DFT results

With vdW-DF-cx, we obtain for Ba₂PtZn in P6₃/mmc a total magnetization of 0.00 μB per formula unit.